Crystal; Space group; System; Theory; Result
Mg6Ga5Sn; Immm; -; DFT-r2SCAN; "optical dielectric constant (real part, 633 nm) -6.5; imaginary part of the relative permittivity at 633 nm 20"
NiAu2In; I4/mmm; (100) face, 8.1 Å thin film; DFT (LDA); theoretical band gap 0.00 eV